Within r²SCAN+rVV10, C10H11BrN3O3Re (P-1) is found to have a Br quadrupolar coupling magnitude of 200 MHz and a highest ν_NQR(Br) of 101 MHz.

Ba2IrGa3 (P6_3/mmc) was studied in DFT (r2SCAN), where its average Bader charge of Ba equals 1.12 e, its average Bader charge of Ir equals -1.41 e and its average Bader charge of Ga equals -0.28 e.

Ce(SeO3)2 (P2_1/c) was studied in DFT (r2SCAN), where its elastic tensor component C11 equals 123 GPa, its elastic tensor component C12 equals 34.4 GPa, its elastic tensor component C13 equals 22.8 GPa, its elastic tensor component C22 equals 87.8 GPa, its elastic tensor component C23 equals 29.4 GPa and its elastic tensor component C33 equals 48.3 GPa.

Within DFT (r2SCAN), Ba3PaF10 (Cmcm) is found to have a F 2p electron count per atom (filled states) of 5.6 and a fluorine 2p band centre (filled states only, valence band top at zero) of -6.42 eV.

Fm-3m Ag(111) on Cmcm ZrSi2(021), fit 2 was studied in r²SCAN+rVV10, where its ideal work of separation (W_sep) equals 2.13 J m-2, its shortest interfacial contact distance equals 2.42 Å and its contact potential difference V_CPD equals -0.250 eV.

the Pnma HfSi(210)/R-3c Ga2O3(01-12) contact was studied in r²SCAN+rVV10 with HSE06 band edges (remark: this method failed a lab check: a barrier's change between two metals on one substrate), where its Ec − EF at the interface equals 0.36 eV and its EF − Ev at the interface equals 4.27 eV.

Within DFT (r2SCAN), YHfZr2N4 (R3m) is found to have a T_lum (film thickness 10 nm) of 76 %, a spectral extent of optical hyperbolicity of 0.00 eV and an average imaginary part of the interband relative permittivity (800–2500 nm) of 17.

N-type carriers in layered alpha-LiAlO2 was studied in HSE06+SOC, where its thermopower S with 1e+18 carriers/cm³ at 600 K equals -501 μV/K, its thermopower S with 1e+19 carriers/cm³ at 600 K equals -305 μV/K and its thermopower S with 1e+20 carriers/cm³ at 600 K equals -129 μV/K.

Within DFT (r2SCAN), Na2SrGdF8 (I-4m2) is found to have a ρλ figure of merit along the worst transport axis of 127 ×10⁻¹⁶ Ω m² and a transport spin polarization Pt of 100 %.

Ag4GeP10 (R3m) was studied in DFT (r2SCAN), where its formation energy from the elements equals -0.03 eV/atom.

BaCrCuAs2 (I-4m2) was studied in DFT (r2SCAN), where its G-modulus equals 29.2 GPa, its tensile modulus equals 75.3 GPa, its Poisson's ratio ν equals 0.29, its volumetric mass density equals 6.06 g/cm^3, its K equals 58.9 GPa and its A^U equals 0.45.

Ag3ScSb3Se8 (R-3m) was studied in DFT (r2SCAN), where its unscreened free-electron (Drude) plasma energy equals 2.88 eV, its lowest unscreened intraband plasma energy over electric-field directions equals 2.48 eV, its lowest plasmon energy ħω_pl equals 0.78 eV, its energy width of the transparent range above the plasmon equals 0.00 eV, its solar absorptance αs (opaque) equals 54 % and its T_lum (film thickness 10 nm) equals 20 %.